{"compound": "RhTa", "space_group": "P21/m", "method": "PBEsol+DMFT", "γ [mJ/(mol K²)]": 3.044}
{"compound": "tetragonal PdO", "space_group": "P42/mmc", "method": "PBEsol+DMFT", "γ [mJ/(mol K²)]": 0.988}
{"compound": "C4Cr2TaW", "space_group": "C2/m", "method": "PBEsol+DMFT", "γ [mJ/(mol K²)]": 32.928}
{"compound": "AgAl2PtTi2", "space_group": "P-6m2", "method": "PBEsol+DMFT", "γ [mJ/(mol K²)]": 15.732}
{"compound": "CoPt2", "space_group": "P-62m", "method": "PBEsol+DMFT", "γ [mJ/(mol K²)]": 43.20}
{"compound": "O3RuSr", "space_group": "I4/mcm", "system": "(110) in-plane biaxial strain of +1%", "method": "PBEsol+DMFT", "γ [mJ/(mol K²)]": 39.635, "observed": "unstrained O3RuSr (Pnma): Sommerfeld coefficient 33 mJ/(mol K²)"}
{"compound": "Co5Cu", "space_group": "P-6m2", "method": "PBEsol+DMFT", "γ [mJ/(mol K²)]": 66.90}
{"compound": "Al2TaNbSe8", "space_group": "Immm", "method": "PBEsol+DMFT", "γ [mJ/(mol K²)]": 4.73}